Simulation summary

| crystal | space group | case | functional | r2SCAN energy change on adsorption of H2 without dissociation [eV] |
|---|---|---|---|---|
| Mg3HfTa6O20 | Cmm2 | (010) surface | r2SCAN | -0.28 |